DFT results

Within r2SCAN meta-GGA, the (110) surface of Heusler MnRu2Ga (Fm-3m) (4.2 Å film) (remark: not the ground state; doubtful) is found to have a mean nearest-neighbor separation of 2.595 Å, a slab thickness between the outermost nuclei of 2.702 Å and a shortest interatomic distance d_min of 2.594 Å. Within r2SCAN meta-GGA, tetragonal O7Ru2Sr3 (shear strain of +5.4% between the [110] and [001] directions) is found to have a mean nearest-neighbor separation of 2.116 Å, a distance from oxygen to the closest atom in its first coordination shell of 1.968 Å and a distance from O to its farthest first-shell neighbor of 1.992 Å. AlAsGa3N3 (No. 160) (using the Ga3AlN3P cell parameters) was studied in r2SCAN meta-GGA, where its mean nearest-neighbor separation equals 1.993 Å and its average nearest-neighbor distance at the 4-coordinate As site equals 2.245 Å. Within r2SCAN meta-GGA, As2HfNa2 (No. 164) (using the Na2ThAs2 cell parameters) is found to have a mean nearest-neighbor separation of 2.913 Å and an average nearest-neighbor distance at the 6-coordinate Hf site of 2.911 Å. Within r2SCAN meta-GGA, a (0001)-oriented Nb4W3 surface (No. 166) (19.4 Å thick layer) is found to have a mean nearest-neighbor separation of 2.711 Å, a slab thickness between the outermost nuclei of 17.99 Å and a shortest interatomic distance d_min of 2.490 Å. AsPbSbZn (No. 9) (using the ZnSnAsSb cell parameters) was studied in r2SCAN meta-GGA, where its mean nearest-neighbor separation equals 2.535 Å and its average nearest-neighbor distance at the 4-coordinate Pb site equals 2.784 Å. BaIrSnO6 (P312) (on the lattice of BaIrGeO6) was studied in r2SCAN meta-GGA, where its mean nearest-neighbor separation equals 2.002 Å and its average nearest-neighbor distance at the 6-coordinate Sn site equals 2.028 Å. Within r2SCAN meta-GGA, GaS4ScSr (No. 125) (using the SrGaAlS4 cell parameters) is found to have a mean nearest-neighbor separation of 2.448 Å and an average nearest-neighbor distance at the 4-coordinate Sc site of 2.393 Å. a (010)-oriented LiSe4TiV surface (No. 8) (3.5 Å thick layer) was studied in DFT (PBEsol), where its mean nearest-neighbor separation equals 2.405 Å, its slab thickness between the outermost nuclei equals 2.585 Å and its shortest interatomic distance d_min equals 2.355 Å. Within r2SCAN meta-GGA, a (100)-oriented Cu3La3Ni surface (No. 12) (10.0 Å thick layer) is found to have a mean nearest-neighbor separation of 2.640 Å, a slab thickness between the outermost nuclei of 9.594 Å and a shortest interatomic distance d_min of 2.360 Å. a (100)-oriented AlCoTi surface (No. 107) (7.0 Å thick layer) was studied in r2SCAN meta-GGA, where its mean nearest-neighbor separation equals 2.379 Å, its slab thickness between the outermost nuclei equals 5.997 Å and its shortest interatomic distance d_min equals 2.233 Å. Within r2SCAN meta-GGA, rhombohedral KNbO3 (under uniaxial strain of +4.5% in the [11-20] direction, other dimensions fixed) is found to have a mean nearest-neighbor separation of 2.051 Å, a distance from oxygen to the closest atom in its first coordination shell of 1.872 Å and a distance from O to its farthest first-shell neighbor of 2.252 Å.